{"formula": "cobalt nickel silicide Co2NiSi6", "sg": "P-3m1", "xc": "DFT-r2SCAN", "conventional cell volume (9 atoms) [Å³]": 113.4}
{"formula": "In7PAs6", "sg": "R3m", "xc": "SevenNet-0+D3(BJ) (machine-learned potential)", "unit-cell volume (hexagonal axes, 42 atoms) [Å³]": 1174}
{"formula": "chalcopyrite AlGaAs2", "sg": "I-42d", "xc": "r2SCAN+rVV10", "cell volume [Å³]": 361.9, "number of atoms in the cell": 16}
{"formula": "indium telluride In2Te3", "sg": "I41md", "xc": "PET-OMAD-S (machine-learned potential)", "cell volume [Å³]": 812.3, "number of formula units Z": 4}
{"formula": "CdTiB2O6", "sg": "R-3", "xc": "r2SCAN+rVV10", "unit cell volume (hexagonal axes, Z = 3) [Å³]": 299.7}
{"formula": "ScOF", "sg": "Pmmn", "xc": "SevenNet-l3i5+D3(BJ) (machine-learned potential)", "unit cell volume [Å³]": 70.21, "number of atoms in the cell": 6}
{"formula": "zirconium chromium germanide ZrCrGe", "sg": "I4/mmm", "xc": "DFT-r2SCAN", "remark": "not the ground state; doubtful", "conventional cell volume [Å³]": 194.9, "number of atoms in the cell": 12}
{"formula": "Li3Al2P3O12", "sg": "C2", "xc": "DFT-r2SCAN", "conventional cell volume [Å³]": 488.0, "number of formula units Z": 2, "volume per atom [Å³]": 12.20}